Ba2PtCuSb2 (Amm2)
functional: PBEsol
cell volume: 342.7 Å³
number of formula units Z: 2